r²SCAN run on tetragonal La₂ScPd₃Sn₄ (P4̄m2) finished: states at the Fermi level = 0.40 per eV per atom
r²SCAN run on Ca3Pt6SiB2 (R-3m) finished: states at the Fermi level = 0.31 per eV per atom
r²SCAN run on hexagonal Y₃Ru₃Ge₂Si (P6̄2m) finished: states at the Fermi level = 0.28 per eV per atom
r²SCAN run on tetragonal PtCuAgAu (P4mm) finished: states at the Fermi level = 0.32 per eV per atom